| Formula | Symmetry | Theory | Median optical transition energy E_med [eV] |
|---|---|---|---|
| tetragonal GeS (germanium monosulfide) | P4/nmm | rev-vdW-DF2 | 2.064 |
| orthorhombic As2SeO6 | Ccce | TASK | 6.487 |